DFT results

We ran r2SCAN+rVV10 on Bi2SnS4 (R-3m) and found that its conventional cell volume (hexagonal axes, 21 atoms) is 543.7 Å³.
When PtCdBi (F-43m) is calculated with r²SCAN, the conventional cell volume is 282.1 Å³, the number of formula units Z is 4 and the volume per atom is 23.51 Å³.
We ran HSE on Cu<sub>2</sub>MgSnTe<sub>4</sub> (I-42m, #121) and found that its unit cell volume (16 atoms) is 483.2 Å³.
We ran GGA-PBEsol on CaC2-type barium dioxide and found that its volume of the conventional unit cell (6 atoms) is 96.18 Å³.
When NaVTeO6 (P-31c) is calculated with r²SCAN, the cell volume (Z = 2) is 227.9 Å³ and the volume per atom is 12.66 Å³.
We ran GGA-PBEsol on CdHgZnSe<sub>3</sub> (Cm, #8) and found that its cell volume (Z = 2) is 315.0 Å³ and its volume per atom is 26.25 Å³.
We ran r2SCAN+D3(BJ) on CuPt-ordered Ga<sub>2</sub>PAs and found that its cell volume (hexagonal axes) is 256.9 Å³, its number of formula units Z is 3 and its volume per atom is 21.41 Å³.
When lutetium trihydroxide (Lu(OH)<sub>3</sub>) (R3c, #161) is calculated with r2SCAN+D4, the volume of the conventional unit cell (hexagonal axes, Z = 6) is 423.4 Å³ and the volume per atom is 10.08 Å³.
When Hf3TaPd2Si4 (Cm) is calculated with HSE, the unit cell volume (Z = 2) is 322.0 Å³.
We ran GGA-PBEsol on CoAl<sub>5</sub> (P2/m, #10) and found that its cell volume is 86.02 Å³ and its number of formula units Z is 1.
We ran MACE-MPA-0 (machine-learned potential) on alpha-molybdenum diboride (P6/mmm, #191) and found that its conventional cell volume (Z = 1) is 26.36 Å³ and its volume per atom is 8.788 Å³.
When Mg<sub>3</sub>Rh<sub>6</sub>Ga<sub>2</sub>Bi (I4/mmm, #139) is calculated with r²SCAN, the volume of the conventional unit cell (Z = 4) is 766.1 Å³ and the volume per atom is 15.96 Å³.
We ran r2SCAN+SOC on ScPb (Cmcm, #63) and found that its unit-cell volume (Z = 4) is 200.0 Å³ and its volume per atom is 25.00 Å³.
When Ru<sub>2</sub>Rh (P-3m1, #164) is calculated with CHGNet 0.3.0 (machine-learned potential), the conventional cell volume (Z = 1) is 42.28 Å³.
We ran rev-vdW-DF2 on tantalum disilicide (TaSi<sub>2</sub>) (Cmcm, #63) and found that its unit-cell volume (Z = 4) is 181.3 Å³.
We ran GGA-PBE on TiSi<sub>2</sub>O<sub>6</sub> (C222, #21) and found that its unit cell volume (Z = 2) is 287.5 Å³.